[r2SCAN+rVV10] DyInI3Br (space group P21/c): conventional cell volume = 960.5 Å³, number of formula units Z = 4
[HSE06] GaAlO3 (gallium aluminum oxide) (space group Pna2_1): unit cell volume = 380.0 Å³, number of formula units Z = 8, volume per atom = 9.500 Å³
[r2SCAN] Sc6Sn2O (scandium tin oxide) (space group P-3m1): unit cell volume = 178.4 Å³, number of formula units Z = 1
[HSE06] Au3Cs3PSb (space group R3m): cell volume V (hexagonal axes) = 873.1 Å³, number of formula units Z = 3